CdCuTe2Tl (Pnma) / HSE06 / computed E_g (direct): 1.25 eV / computed band gap with SOC: 1.07 eV
a-As17Sb13Se70 / r2SCAN+rVV10 (remark: a learned potential made the glass; its conductivities tend to be high) / Cahill-Pohl minimum thermal conductivity at room temperature: 0.26 W/m-K / Cahill minimum lattice thermal conductivity κ_min at high temperature: 0.27 W/m-K / speed of sound (longitudinal): 2.21 km/s / transverse elastic wave velocity: 1.20 km/s
CeCrS3 (Pnma) / r2SCAN / magnetisation μ_0M: 0.060 T
R-3m TlBiTe2(01-12) on R-3c Al2O3(0001), fit 2 / r2SCAN+rVV10 with HSE06 band edges / valence band offset E_v(TlBiTe2) − E_v(Al2O3): 3.85 eV / conduction band offset E_c(TlBiTe2) − E_c(Al2O3): -4.15 eV
Mo2S2Se4W (Cm) / rVV10 / softest optical mode frequency at q = 0 (negative if unstable): 89.42 cm⁻¹
Ru3PtAl4 (R-3m), -1.5% biaxial strain in the (0001) plane / PET-OMat-S (machine-learned potential) / strain energy E_s: 7.700 meV atom⁻¹ / half-trace of the in-plane stress tensor (compression negative): -6.107 GPa
PbTe2 (Pa-3), (100) surface plane, Te-terminated, with Pb beneath, from the bulk band edges / HSE06 / surface ionization potential: 4.29 eV
La6MgAl5 (Cmmm) / r2SCAN / interband ε_2 at 0.5 eV: 20 / interband ε_2 at 0.75 eV: 21 / interband ε_2 at 1 eV: 35 / interband ε_2 at 1.25 eV: 47 / interband ε_2 at 1.5 eV: 39 / interband ε_2 at 2 eV: 22
HgLiNbO6Ti (Pc) / HSE06 / computed E_gap: 3.49 eV
AuMnPt6 (P4/mmm) / r2SCAN / worst-axis resistivity scaling figure of merit ρ_0 × λ: 11.8 ×10⁻¹⁶ Ω m²
alpha-ThSi2-type lanthanum digermanide (I41/amd), +1% uniaxial strain along [001] / PBEsol / softest optical mode frequency at q = 0 (negative if unstable): 56.28 cm⁻¹
vanadium digermanide (P6222) / r2SCAN / compression modulus: 145 GPa
As4Ca3Fe3O16 (P21/c) / r2SCAN+U / conduction-band effective mass: 0.51 m_0
SbSc2Zn (Amm2) / r2SCAN / Drude plasma frequency: 3.25 eV / root mean square (RMS) electron velocity on the Fermi surface: 3.60 ×10⁵ m/s / ρ_0λ product: 17.2 ×10⁻¹⁶ Ω m² / smallest principal plasma frequency: 2.47 eV / max. plasma freq.: 4.11 eV / ρλ product along the best axis: 10.7 ×10⁻¹⁶ Ω m²
Pd8Se (I4/mmm) / r2SCAN / electric field gradient V_zz at Se: -1.06 ×10²¹ V/m² / η_Q(Se): 0.00
F12Ga3Rb2Tl (R-3m) / r2SCAN / formation enthalpy: -2.88 eV per atom
O5SbTa (C2/c) / r2SCAN / rms vibrational amplitude of tantalum along a single axis at T = 298 K: 0.062 Å / rms vibrational amplitude of antimony along a single axis at T = 298 K: 0.049 Å / rms vibrational amplitude of oxygen along a single axis at T = 298 K: 0.083 Å
Ag2F3 (R-3c) / r2SCAN / Drude plasma frequency: 1.67 eV / root mean square (RMS) electron velocity on the Fermi surface: 1.65 ×10⁵ m/s / ρ_0λ product: 31.0 ×10⁻¹⁶ Ω m² / smallest principal plasma frequency: 1.55 eV / max. plasma freq.: 1.73 eV / ρλ product along the best axis: 28.6 ×10⁻¹⁶ Ω m²
GaNi12Si3 (P4/mmm) / r2SCAN / shear elastic modulus: 114 GPa / E: 294 GPa / Poisson's ratio σ: 0.29 / mass per unit volume: 8.43 g/cm^3 / bulk modulus (K): 230 GPa / elastic anisotropy (universal index): 0.33
Bi2MgTe4 (R-3m), at 300 K / r2SCAN+rVV10 / phonon frequency below which 50% of the heat is carried: 32 cm⁻¹ / phonon frequency below which 90% of the heat is carried: 76 cm⁻¹
GaHfTiZn (I-4m2) / r2SCAN / worst-axis resistivity scaling figure of merit ρ_0 × λ: 32.3 ×10⁻¹⁶ Ω m²
CaMg3Ta2N6 (C2/m) / r2SCAN / mass per unit volume: 6.86 g/cm^3
Br5In3Sn (P212121) / r2SCAN+rVV10 / elastic constant C44: 6.0 GPa / elastic constant C55: 10.3 GPa / elastic constant C66: 10.2 GPa
La6P2SnTe3 (C2/m) / r2SCAN+rVV10 / partial DOS of La 5d states at E_F per eV and La atom: 0.61 / partial DOS of La 4f states at E_F per eV and La atom: 0.084 / partial DOS of Sn 5s states at E_F per eV and Sn atom: 0.002 / partial DOS of Sn 5p states at E_F per eV and Sn atom: 0.22 / partial DOS of P 3p states at E_F per eV and P atom: 0.054 / partial DOS of Te 5s states at E_F per eV and Te atom: 0.002